Simulation summary

[r²SCAN] Nb₂Rh₉Sc (P4/mmm, no. 123): mean Bader basin volume (Sc) = 9.3 Å³, mean Bader basin volume (Nb) = 11.8 Å³, mean Bader basin volume (Rh) = 15.8 Å³
[r²SCAN+rVV10] RuTe₃V (100) surface (P2₁/m, no. 11): surface energy = 0.21 J/m²
[r²SCAN] InOF (Fddd), (001) surface, ending in half a plane of F over O: surface energy = 1.35 J/m²
[r²SCAN with spin–orbit coupling] ordered GeTe₀.₅Se₀.₅ (Pmc2₁, no. 26) (remark: The undoped crystal's own electrons and holes change the coefficient by 10 μV/K or more up to 10¹⁹ per cm³ at 600 K and up to 10²⁰ at 900 K, and the second set's often at heavier doping and lower temperature too. Those values hang on the gap, and on giving electrons and holes the same relaxation time. r2SCAN usually makes a gap too narrow. HSE06 gives these bands a gap of 0.36 eV): undoped Seebeck coefficient (300 K) = 108 μV/K, undoped Seebeck coefficient (600 K) = 70 μV/K, undoped Seebeck coefficient (900 K) = 57 μV/K
[DD-RSH-CAM] ZnS (P3m1), In on Zn's site, site 1b at 1/3 2/3 0.38 (remark: further charges may be stable): transition level above valence band (+1/-1) = 3.63 eV, transition level below conduction band (+1/-1) = 0.47 eV
[SevenNet-l3i5 (machine-learned potential)] Ag₂CuPbSe₄ (I4̄, no. 82): bulk modulus = 45 GPa
[r²SCAN] Ba₂GaO₆Ta (Fm3̄m, no. 225), at 300 K: frequency below which heat is carried (50%) = 83 cm-1, frequency below which heat is carried (90%) = 316 cm-1
[r²SCAN] Cd₅HgS₃Se₃ (P3m1, no. 156): lattice constant a = 4.260 Å, lattice constant c = 20.84 Å, density = 5.557 g/cm³, mean distance to the nearest neighbour = 2.580 Å
[r²SCAN] hexagonal Y2O2S (P-3m1): electronic permittivity = 4.73, ionic permittivity = 8.51, refractive index = 2.18, birefringence = 0.014, reflectance below the gap = 0.137, electronic polarisability = 10.9 Å³ per formula unit; vs measured: refractive index = 2.16
[r²SCAN+U+rVV10] Br₈EuFe₂ (C2/m, no. 12): energy above hull = 74 meV/atom, density = 4.12 g/cm³
[r²SCAN+rVV10] C₂H₄N₄S (P2₁/c, no. 14): electrons per atom (filled shells, S 3p) = 3.7, band centre from the valence band top (filled shells, S 3p) = -3.87 eV
[HSE06 with spin–orbit coupling] sulvanite-type copper tantalum selenide, free carriers (electrons): Seebeck coefficient at 600 K (doping 1e+18 per cm³) = -704 μV/K, Seebeck coefficient at 600 K (doping 1e+19 per cm³) = -506 μV/K, Seebeck coefficient at 600 K (doping 1e+20 per cm³) = -308 μV/K, Seebeck coefficient at 600 K (doping 1e+21 per cm³) = -118 μV/K